Q: What does r2SCAN+D3(BJ)-ATM give for AgAlSe2 (silver aluminum selenide) (P6_3/mmc) (remark: without LO-TO splitting)?
A: The highest zone-center phonon is 398 cm-1.